Simulation summary

Pt3Si(010) slab (space group C2/m, no. 12), film 7.8 angstroms in thickness / hybrid DFT (HSE06) (remark: doubtful: it includes the strain energy of another functional's geometry) / surface energy 1.8 J/m2
Cl6SnTi(11-23) slab (space group R-3, no. 148) / r2SCAN+rVV10 / surface energy 0.2 J/m2
CoReTb(10-12) slab (space group P3m1, no. 156) / DFT (r2SCAN) / surface energy 1.9 J/m2
TiTa3Si2 (space group Cmmm), (201) surface / DFT-PBEsol / surface energy 2.8 J/m2
Ca3Cu4Si4(010) slab (space group Immm, no. 71), top layer Ca3Cu4Si4, then Ca3Cu4Si4 / DFT (r2SCAN) / surface energy 1.2 J/m2
Li16Zn8Al16Se37S2 (space group P1), (1-10) surface / r2SCAN+rVV10 (remark: may be polar) / surface energy 0.8 J/m2
AsBa2MgP(150) slab (space group Cmc21, no. 36) / r2SCAN+rVV10 / surface energy 0.8 J/m2
B2FeO4(010) slab (space group P-1, no. 2), top layer O, then B / r2SCAN+U / surface energy 0.6 J/m2
Hf2O5SeZr(100) slab (space group P21/c, no. 14) / r2SCAN+rVV10 / surface energy 0.3 J/m2
Al4GeSSe3(100) slab (space group P1, no. 1) / r2SCAN+rVV10 / surface energy 0.7 J/m2
N17Sb4Sc18(0001) slab (space group P-3m1, no. 164) / r2SCAN+rVV10 / surface energy 0.2 J/m2
AlNiTm4(110) slab (space group F-43m, no. 216), spin-unpolarized / DFT (r2SCAN) / surface energy 1.3 J/m2
Ag12Ca2Ga5(10-10) slab (space group R-3m, no. 166) / DFT (r2SCAN) / surface energy 0.9 J/m2
P2Pd8Sb(100) slab (space group C2/m, no. 12), film 7.1 angstroms in thickness / PET-OMAD-S (machine-learned potential) / surface energy 1.2 J/m2
Fe3Co4Ga (space group Im-3m), (310) surface / DFT (r2SCAN) / surface energy 2.7 J/m2
AlInSe4Zn(121) slab (space group I-4, no. 82) / DFT (r2SCAN) / surface energy 0.6 J/m2